DFT results

Ca2Rh2Al in Immm by r2SCAN → wavelength (dip in reflectance) 430 nm, reflectance (dip in reflectance) 44 %
CH<sub>3</sub>N<sub>2</sub>ORb in Pbca by r²SCAN+rVV10 → mean Bader basin volume (Rb) 25.9 Å³, mean Bader basin volume (C) 4.3 Å³, mean Bader basin volume (O) 15.3 Å³, mean Bader basin volume (N) 17.1 Å³, mean Bader basin volume (H) 3.1 Å³
Ag<sub>9</sub>Cu in C2/m by r2SCAN → density of states within about 0.2 eV of the Fermi level 0.262 states/eV per atom
Ti<sub>3</sub>Se in P4<sub>2</sub>/n by r2SCAN → electrons per atom (filled shells, Ti 3d) 3.1, band centre from the Fermi level (filled shells, Ti 3d) -1.44 eV, electrons per atom (filled shells, Se 4p) 4.4, band centre from the Fermi level (filled shells, Se 4p) -6.10 eV
Y<sub>2</sub>ScGaN in P4/mmm by r2SCAN → plasma frequency 3.12 eV, rms Fermi velocity 4.10 ×10⁵ m/s, resistivity times mean free path 20.9 ×10⁻¹⁶ Ω m², lowest plasma frequency 3.07 eV, highest plasma frequency 3.14 eV, resistivity times mean free path along best axis 20.8 ×10⁻¹⁶ Ω m²
LaSc<sub>4</sub> in I4/mmm by PBEsol → lowest optical phonon at the zone centre (negative if imaginary) 59.28 cm⁻¹
WNi<sub>2</sub>Rh in Pnma by r2SCAN → nearest neighbours (W–Ni) 2.52 Å, nearest neighbours (Ni–Rh) 2.57 Å
Cu<sub>6</sub>NbVTe<sub>8</sub> in P-42m, interstitial H, Δμ at the growth limit of lowest defect ΔH<sub>f</sub> by r²SCAN+rVV10 with HSE06 band edges → formation energy with Fermi level at valence band top (charge +1) 1.30 eV, formation energy with Fermi level at valence band top (charge 0) 1.79 eV, formation energy with Fermi level at valence band top (charge -1) 2.57 eV
CsKCu<sub>2</sub>C<sub>4</sub> in P4/mmm by r2SCAN → volume 26 Å³ per atom
amorphous Ti77Ba23 oxide by r²SCAN+rVV10 (remark: a learned potential made the glass) → density 4.319 g/cm³, Young's modulus 89.847 GPa, mean coordination of the cations 6.234, mean bond length 2.218 Å, formation energy -3.362 eV/atom
PdCuAl<sub>2</sub> in Fm-3m, Co at the Pd position, sublattice concentration 1/8 by rMS-RPBEl → density of states within about 0.4 eV of the Fermi level 0.237 states/eV per atom
tetragonal TiAl(110) on orthorhombic SrBi<sub>2</sub>Ta<sub>2</sub>O<sub>9</sub>(100) by r²SCAN+rVV10 → shortest distance across 1.75 Å, interface dipole -1.95 eV
hexagonal TaSi<sub>2</sub>(0001) on cubic SrPd<sub>2</sub>(111) by r²SCAN+rVV10 → work of separation 2.53 J/m², shortest distance across 2.40 Å, contact potential 1.36 eV
In<sub>7</sub>AlAs<sub>8</sub>(110) surface in F-43m, In<sub>3</sub>AlAs<sub>4</sub>-terminated, with As beneath, from the bulk band edges by HSE06 → surface electron affinity 4.6 eV
Zr<sub>2</sub>Cu<sub>4</sub>GaAl in P-3m1 by r2SCAN → absorption of a small sphere in water (400 to 700 nm) 12 μm²/μm³, absorption of a small sphere in water (700 to 1350 nm) 4.8 μm²/μm³
Co<sub>3</sub>PaO<sub>6</sub> in P-1 by r²SCAN+U → energy above hull 253 meV/atom, density 5.44 g/cm³, formation energy with spin-orbit coupling -1.970 eV/atom